{"compound": "intermetallic Ca12Au6Al", "space_group": "Im-3, no. 204", "method": "DFT (r2SCAN)", "N_3d(E_F) of Ca in states/(eV·Ca atom)": 0.59, "N_5d(E_F) of Au in states/(eV·Au atom)": 0.033, "N_3p(E_F) of Al in states/(eV·Al atom)": 1.16}
{"compound": "intermetallic La8Ru3Rh", "space_group": "Cm, no. 8", "method": "DFT (r2SCAN)", "N_5d(E_F) of La in states/(eV·La atom)": 0.76, "N_4f(E_F) of La in states/(eV·La atom)": 0.057, "N_4d(E_F) of Ru in states/(eV·Ru atom)": 0.15, "N_4d(E_F) of Rh in states/(eV·Rh atom)": 0.11}